{"compound": "chalcopyrite BeSiAs2", "method": "HSE06, on the structure from r2SCAN+rVV10, of the electrons alone, at long wavelengths", "birefringence at the HSE06 level": 0.013, "n_HSE06": 3.048}